Simulation summary

1. kyanite (Al₂SiO₅) (P-1), -3.6% (100) biaxial strain, out-of-plane dimension fixed: HSE06 computed E_gap 8.42 eV [observed: unstrained Al2SiO5 (kyanite, P-1): band gap = 9.4 eV (300 K, normal-incidence specular reflectance)]
2. trigonal Cd2 Hg1 S1 Se2 (P3m1): PBEsol ΔHf -0.46 eV/atom
3. triclinic Am1 O5 Te1 (P-1): r2SCAN avg. Bader charge (Am) 2.50 e, avg. Bader charge (Te) 3.51 e, avg. Bader charge (O) -1.20 e
4. monoclinic Fe1 Ge2 Li1 O6 (C2/c): r²SCAN+U (remark: has imaginary modes; without LO-TO splitting) highest optical phonon frequency at Γ 912 1/cm
5. BaSrAuGeSi2 (Fmmm): r2SCAN Vzz(Si) 2.08 ×10²¹ V/m², EFG asymmetry (Si) 0.23
6. rhombohedral Cr6 S8 U1 (R-3): r2SCAN partial DOS of Cr 3d states at EF per eV and Cr atom 0.33, partial DOS of U 6d states at EF per eV and U atom 0.054, partial DOS of U 5f states at EF per eV and U atom 0.40, partial DOS of S 3p states at EF per eV and S atom 0.074
7. amorphous Si₀.₇₅Al₀.₂₅O₁.₃₆₄N₀.₃₄₁: r²SCAN+rVV10 (remark: a learned potential made the glass; this method failed its lab check; its conductivities tend to be low) vibrational thermal conductivity at 600 K in the Allen–Feldman model 1.17 W/(m·K)
8. CaMg3In2 (C2/m): r2SCAN plasma energy ħω_p 3.77 eV, root-mean-square Fermi velocity 6.35 ×10⁵ m/s, interconnect figure of merit ρλ 23.4 ×10⁻¹⁶ Ω m², ħω_p,min 3.49 eV, ωp,max 4.00 eV, resistivity scaling figure of merit ρλ for the best axis 21.4 ×10⁻¹⁶ Ω m²